Within DFT-PBEsol, hcp Au (+0.5% [11-20] uniaxial strain) (remark: without LO-TO splitting) is found to have a highest optical phonon frequency at Γ of 145 cm-1.